- strontium neptunium fluoride (SrNpF$_{6}$) [Fm-3m, #225]: r2SCAN formation energy -4.04 eV/atom
- TaAu [Cmme]: PBEsol formation energy -0.12 eV/atom
- Bi$_{3}$Sb$_{2}$Te [P-3m1, #164]: PET-OMat-S (machine-learned potential) (remark: doubtful: it relaxed to a cell whose proportions differ from the given one's by over 8%) formation energy 0.00 eV/atom
- ZnAg$_{2}$SiO$_{4}$ [P2$_{1}$, #4]: r2SCAN formation energy -1.59 eV/atom
- calcium nickel silicide (CaNi$_{4}$Si$_{4}$) [I4/m, #87]: r2SCAN formation energy -0.53 eV/atom
- V$_{0.25}$Ti$_{0.75}$O$_{2}$ [Pmma, #51], random substitutional alloy: r²SCAN+U formation energy -3.07 eV/atom
- vanadium palladium carbide (V$_{2}$Pd$_{2}$C) [R-3m, #166]: r2SCAN formation energy -0.42 eV/atom
- ScHfRh [P4/nmm]: r2SCAN formation energy -0.66 eV/atom
- LiNi$_{4}$Zn$_{8}$ intermetallic [I4/mmm, #139]: r2SCAN formation energy -0.23 eV/atom
- sodium lithium actinium phosphide (NaLi$_{2}$AcP$_{2}$) [P-3m1, #164]: PBEsol formation energy -0.91 eV/atom
- ferrous sulfate [Pnma, #62]: MS2 formation energy -1.32 eV/atom [experiment: FeSO4 (phase not stated): formation enthalpy = -928.4 kJ/mol (298 K)]
- Ba6Bi2O11 [Cm], no spin: r2SCAN formation energy -2.27 eV/atom
- gadolinium indium germanide (Gd$_{2}$InGe$_{2}$) [P4/mbm, #127]: r2SCAN formation energy -0.78 eV/atom
- Cr$_{2}$W$_{8}$NbTi$_{3}$Ta$_{2}$ [Pm, #6]: PBEsol formation energy 0.02 eV/atom
- PaTe2Br2 [C2/m]: r²SCAN+rVV10 formation energy -1.19 eV/atom
- zinc tin oxide (ZnSn$_{3}$O$_{4}$) [Pmm2, #25]: optB88-vdW (remark: doubtful: it includes the strain energy of another functional's geometry) formation energy -1.43 eV/atom
- Ti$_{2}$TaIr intermetallic [Ama2, #40]: LDA (remark: doubtful: it includes the strain energy of another functional's geometry) formation energy -0.57 eV/atom
- Tl2SmCl5 [Pnma, No. 62]: r²SCAN+rVV10 formation energy -2.02 eV/atom
- PdHF$_{6}$ [C2/m, #12]: r2SCAN (remark: doubtful: it includes the strain energy of another functional's geometry) formation energy -1.24 eV/atom
- BPAs (As content 36.9%) [F-43m, #216], random substitutional alloy: r2SCAN formation energy -0.33 eV/atom
- TiIrAl$_{4}$ intermetallic [Cmmm, #65]: SevenNet-l3i5 (machine-learned potential) formation energy -0.45 eV/atom
- FrLuSe2 [P63/mmc]: PET-MAD-S 1.6 (machine-learned potential) formation energy -1.83 eV/atom
- strontium tin telluride (Sr$_{2}$SnTe$_{3}$) [Immm, #71]: r²SCAN+rVV10 formation energy -1.42 eV/atom
- strontium scandium zirconium oxide (SrSc$_{2}$ZrO$_{6}$) [P-3m1, #164]: r2SCAN formation energy -3.53 eV/atom